Computed values

InF (indium monofluoride) [P4/nmm]
functional: r2SCAN+U
unit cell volume: 79.08 Å³
number of atoms in the cell: 4

Sc4CSe3 [Cmmm]
functional: SG4
cell volume V (16 atoms): 285.4 Å³

Bi8PdRh3 [C2/m]
functional: r2SCAN+D3(BJ)-ATM
unit cell volume: 583.6 Å³
number of atoms in the cell: 24
volume per atom: 24.31 Å³

KAcCl4 [Fd-3m]
functional: r²SCAN
unit cell volume: 3005 Å³
number of formula units Z: 16

TaIr3 [P6_3/mmc]
functional: r²SCAN
unit cell volume: 118.5 Å³
number of formula units Z: 2
volume per atom: 14.81 Å³

Hf4RhCu [P4/mmm]
functional: GGA-PBEsol
volume of the unit cell: 109.2 Å³
number of formula units Z: 1

Ti2GeSi [P2_1/m]
functional: r²SCAN
cell volume V: 122.7 Å³
number of formula units Z: 2

Nb5Co3 [P4/mmm]
functional: r²SCAN
cell volume (Z = 1): 123.8 Å³

ThPb [P4/mmm]
functional: PBEsol+SOC
unit cell volume: 57.54 Å³
number of formula units Z: 1
volume per atom: 28.77 Å³

RbZrTi4NbSi10As2 [Pmm2]
functional: r²SCAN
cell volume (19 atoms): 316.7 Å³

BaBe4SnO7 [P6_3mc]
functional: r2SCAN+rVV10
unit-cell volume: 244.9 Å³
number of atoms in the cell: 26

Ti3Sn [Pm-3m]
functional: HSE
unit cell volume: 71.28 Å³
number of atoms in the cell: 4

BaCu2AsP [I4mm]
functional: GGA-PBEsol
volume of the unit cell: 190.8 Å³
number of atoms in the cell: 10

ilmenite-type zinc metastannate
functional: HSE
unit-cell volume (hexagonal axes, 30 atoms): 342.6 Å³

Co5O6(OH)4 [Pnma]
functional: r2SCAN+U
unit cell volume (Z = 4): 570.8 Å³
volume per atom: 7.510 Å³

Sc2S3 [Pnma]
functional: r²SCAN
volume of the conventional unit cell: 372.1 Å³
number of formula units Z: 4
volume per atom: 18.61 Å³

stannite copper zinc germanium selenide [I-42m]
functional: r2SCAN+D3
cell volume: 342.2 Å³
number of atoms in the cell: 16
volume per atom: 21.39 Å³

Zn7Hf8SbF48 [P-1]
functional: PBE0
unit cell volume: 1037 Å³
number of formula units Z: 1
volume per atom: 16.21 Å³

RhAgTe4 [P2/m]
functional: SevenNet-0 (machine-learned potential)
volume of the conventional unit cell: 162.4 Å³
number of formula units Z: 1
volume per atom: 27.07 Å³

CaMgSi (calcium magnesium silicide) [F-43m]
functional: MACE-MPA-0+D3(BJ) (machine-learned potential)
unit cell volume (Z = 4): 283.1 Å³
volume per atom: 23.59 Å³

B1 niobium carbide
functional: r²SCAN
unit cell volume (8 atoms): 90.02 Å³
volume per atom: 11.25 Å³

TiNi3 [P6_3/mmc]
functional: r²SCAN
cell volume: 91.34 Å³
number of atoms in the cell: 8

Ti2CrNi [Fm-3m]
functional: r²SCAN
cell volume: 213.9 Å³
number of formula units Z: 4

SnSO4 (stannous sulfate) [Pnma]
functional: r2SCAN+rVV10
unit cell volume (24 atoms): 331.4 Å³